Crystal	Symmetry	System	Method	Neptunium isomer shift referenced to NpAl₂ [mm/s]
InNpBr₄	C2/c	237Np Mössbauer spectroscopy	DFT (r2SCAN)	29
LiCa2NpN4	I4/mmm	237Np Mössbauer spectrum	DFT (r2SCAN)	-65
Sr₂AgNpO₆	C2/m	237Np Mössbauer spectroscopy	DFT (r2SCAN)	-61